Calculated properties

formula; space group; theory; shear modulus [GPa]; Young's modulus [GPa]; Poisson ratio; density [g/cm³]; hydrostatic bulk modulus [GPa]; universal anisotropy index
AlMg2La8; C2/m, #12; r²SCAN; 15.0; 38.9; 0.30; 5.32; 31.9; 2.6
Cs4GeSiS6; Cm; r²SCAN+rVV10; 8.0; 21.0; 0.31; 3.47; 18.3; 2.8